Task: estimate the HSE06 hybrid DFT result for Br2Cl2Cs2Pd (Cmmm, no. 65).
Answer: theoretical bandgap 2.91 eV

Task: estimate the PBEsol+DMFT at 600 K with a fixed double counting result for Pd3Se (Cmcm).
Answer: percentage of magnetic-ion-derived states at the poorer edge of the DMFT gap E_g, reported as 0 if E_g is zero or set by a wide band 0.00 %

Q: What does an optimally tuned hybrid with spin-orbit coupling give for H4N4ReV (Pmma, no. 51)?
A: The theoretical bandgap is 1.88 eV.

Task: estimate the r2SCAN meta-GGA result for F6K2Ti (P-3m1, no. 164).
Answer: effective LO phonon energy ħω_LO 42 meV